{"formula": "BaMgSeS", "sg": "Pmm2", "xc": "HSE06", "average distance between each Se atom and its closest neighbour [Å]": 2.579}